## Hf-Nb-Mo-Ir compound HfNbMoIr [F-43m]
r2SCAN meta-GGA results
states at the Fermi level: 0.26 per eV per atom

## tantalum chromium silicide (Ta₄CrSi₃) [I4/mcm]
r2SCAN meta-GGA results
states at the Fermi level: 0.45 per eV per atom

## Mn-Pt compound MnPt₃ [I4/mmm]
r2SCAN meta-GGA results
states at the Fermi level: 1.07 per eV per atom

## Sc4Pd3Ag [P4/mmm]
r2SCAN meta-GGA results
states at the Fermi level: 0.66 per eV per atom

## Ta-Nb-Mo compound TaNb₂Mo [P4/mmm]
r2SCAN meta-GGA results
states at the Fermi level: 1.05 per eV per atom

## LaAgGa5 [P4/mmm]
r2SCAN meta-GGA results
states at the Fermi level: 0.40 per eV per atom

## Ba2Pd4SnAs3 [P-4m2]
r2SCAN meta-GGA results
states at the Fermi level: 0.54 per eV per atom

## FePdAs [P21/m]
r2SCAN meta-GGA results
states at the Fermi level: 0.45 per eV per atom